First-principles data

| compound | space group | theory | real part of the dielectric function at 633 nm | absorptive part ε2 of the complex permittivity for 633 nm light |
|---|---|---|---|---|
| orthorhombic AuZrSc | Pnma | r²SCAN | 0.73 | 17 |